First-principles data

Calculations on Li2SiS3 in Cmc21 (temperature: 300, mass of: Li, mass: 63.5) with Boltzmann equation in the hybrid HSE06, with Li's mass set to 63.5 yield an average lattice thermal conductivity at room temperature from the Boltzmann transport equation (HSE06, mass of one element changed) of 2.76 W/(m·K), a lattice thermal conductivity along the most conductive direction at room temperature from the Boltzmann transport equation (HSE06, atomic mass of one element changed) of 3.33 W/(m·K), a smallest eigenvalue of κ_lat (HSE06, phonon BTE, T = 300 K, one element's mass altered) of 2.29 W/(m·K), a κL,max/κL,min at room temperature (HSE06 phonon BTE, mass of one element altered) of 1.45, an average κL without isotope scattering at room temperature (HSE06 BTE, one element's mass modified) of 2.81 W/(m·K) and a phonon ⟨Γ/ω⟩ at room temperature (HSE06, BTE, modified mass for one element) of 3.29 %.